Calculated properties

formula  symmetry  system  method  remark  result  experiment
Rh-Al compound Rh$_5$Al$_3$  Cmmm  +2% (010) biaxial strain, out-of-plane dimension fixed  HSE12  -  density of states within about 0.2 eV of the Fermi level 0.297 states/eV per atom; energy relative to the unstrained cell 16.89 meV/atom; mean in-plane stress, positive in tension 9.597 GPa  -
ZnGa2Te3Se  P1  electrons  HSE06 + SOC  -  Seebeck coefficient at 300 K (doping 1e+18 per cm³) -312 μV/K; Seebeck coefficient at 300 K (doping 1e+19 per cm³) -135 μV/K; Seebeck coefficient at 300 K (doping 1e+20 per cm³) -66 μV/K  -
amorphous Al$_{0.56}$Si$_{0.16}$Y$_{0.16}$B$_{0.12}$O$_{1.58}$  -  -  r2SCAN  a learned potential made the glass  static dielectric constant 9.244  -
calcium yttrium oxide (CaY$_2$O$_2$)  I4/mmm  -  r2SCAN+rVV10  -  bulk modulus 44 GPa  -
Hf-Mn-Al compound Hf$_2$MnAl$_3$  P6$_3$/mmc  -  r2SCAN  -  elastic constant (C11) 256 GPa; elastic constant (C12) 46.4 GPa; elastic constant (C13) 59.0 GPa; elastic constant (C33) 248 GPa; elastic constant (C44) 100 GPa  -
dhcp La  P6$_3$/mmc  -  PBEsol  -  lattice constant a 3.658 Å; lattice constant c 11.718 Å  a = 3.77, c = 12.159 Å (double hcp, 298 K)
La-Mg-Al compound La$_3$MgAl  Cmcm  -  r2SCAN  -  resistivity times mean free path along worst axis 81.1 ×10⁻¹⁶ Ω m²  -
Fm-3m TiN(100) on Fm-3m ZrO2(111)  -  -  r2SCAN+rVV10  -  shortest distance across 1.98 Å; interface dipole -0.367 eV  -
AlB$_3$P$_3$As  Cm  -  PET-OMat-S (machine-learned potential)  -  volume 14.5 Å³ per atom  -
orthorhombic TaNaO$_3$  Pnma  -  HSE06  -  calculated band gap 4.21 eV  band gap = 4.0 eV (perovskite, approximate)
Ra$_6$TeS$_5$  C2/m  -  r2SCAN+rVV10  -  field gradient Vzz (Te) -0.50 ×10²¹ V/m²; field gradient's asymmetry (Te) 0.07  -
Ni-Au-Sn compound Ni$_3$AuSn$_6$  R$\bar{3}$m  -  r2SCAN  -  elastic constant (C11) 152 GPa; elastic constant (C12) 73.0 GPa; elastic constant (C13) 63.3 GPa; elastic constant (C33) 164 GPa; elastic constant (C44) 42.3 GPa; elastic constant (C14) 8.8 GPa  -